Simulation summary

O17 V9 [P1] was studied in r2SCAN+U, where its net moment equals 0.4 μB/atom.
Within LDA+SOC, CaReF6 [R-3m] (on the lattice of SrReF6) is found to have a net moment of 0.4 μB/atom.
Al6 Co5 Ni1 [Cmmm] was studied in r2SCAN, where its net moment equals 0.0 μB/atom.
Within r2SCAN, Y5Ir2Pb [I4/mcm] is found to have a net moment of 0.1 μB/atom.
Within LDA+SOC, K3 Ni1 O2 [P4_2/mnm] is found to have a net moment of 0.2 μB/atom.
Within HSEsol, the Co1 Pt2 Rh1 (11-20) surface [R-3m] (5.4 Å thin film) is found to have a net moment of 1.2 μB/atom.
Within r2SCAN, Bi1 Li5 O1 [Cmme] is found to have a net moment of 0.0 μB/atom.
Co1 Fe5 Ni4 [Cmmm] was studied in PBEsol, where its net moment equals 1.7 μB/atom.
Au1 Cs1 Zn1 [R-3m] was studied in r2SCAN, where its net moment equals 0.0 μB/atom.
Within r2SCAN, Ag1 Cu2 P1 Se4 [I-42m] is found to have a net moment of 0.0 μB/atom.
Ni1 Pd6 Se4 [P2_1] was studied in r2SCAN (remark: the magnetic order is undecided), where its net moment equals 0.0 μB/atom.
Cl6 Pu2 Sc1 [C2/m] was studied in r2SCAN+rVV10, where its net moment equals 1.4 μB/atom.
Ge1 Mn5 [P-1] was studied in r2SCAN, where its net moment equals 0.0 μB/atom.
Bi1 Cs4 Cu2 P1 [Amm2] was studied in r2SCAN, where its net moment equals 0.0 μB/atom.
Within r2SCAN, Fe1 La1 Sb2 [Pmma] is found to have a net moment of 0.0 μB/atom.
Co1 Mg1 O6 Ru1 [P-31c] was studied in r2SCAN+U, where its net moment equals 0.1 μB/atom.